First-principles data

AuCd2Co2RhTa2 (P-4m2, #115), superlattice, 1/1 stacking
functional: PBEsol+DMFT
electronic heat capacity coefficient γ: 22.760 mJ/(mol K²)

B2 AlRu (Pm-3m, #221), -4.5% uniaxial deformation along [111]
functional: PBEsol+DMFT
electronic heat capacity coefficient γ: 4.334 mJ/(mol K²)

AlRh2Zn (Fm-3m, #225)
functional: PBEsol+DMFT
electronic heat capacity coefficient γ: 2.820 mJ/(mol K²)

GeNbTa (Fmmm, #69), -2% uniaxial deformation along [001]
functional: PBEsol+DMFT
electronic heat capacity coefficient γ: 4.230 mJ/(mol K²)

AgHfPdRh (Pmmm, #47)
functional: PBEsol+DMFT
electronic heat capacity coefficient γ: 1.220 mJ/(mol K²)

TaPdTe3S (P3m1)
functional: PBEsol+DMFT
electronic heat capacity coefficient γ: 11.370 mJ/(mol K²)

Ti3Pt (Pm-3n)
functional: PBEsol+DMFT
electronic heat capacity coefficient γ: 16.116 mJ/(mol K²)

Co2Hf2Ir, (100) film, film thickness ~10 Å, plane indexed on the ordered lattice, Ru replacing the outermost Co atoms
functional: PBEsol+DMFT
electronic heat capacity coefficient γ: 17.870 mJ/(mol K²)

RhAgPtNiAl4 (Pmmm)
functional: PBEsol+DMFT
electronic heat capacity coefficient γ: 6.944 mJ/(mol K²)

ZrCo6P4 (P-6m2), +2.4% biaxial strain in the (10-10) plane, other dimensions held
functional: PBEsol+DMFT
electronic heat capacity coefficient γ: 27.97 mJ/(mol K²)

CrRh5 (Cmmm)
functional: PBEsol+DMFT
electronic heat capacity coefficient γ: 31.266 mJ/(mol K²)

Al2CoTa (P4/mmm, #123), (110) facet, 10.0 Å thick layer
functional: PBEsol+DMFT
electronic heat capacity coefficient γ: 12.272 mJ/(mol K²)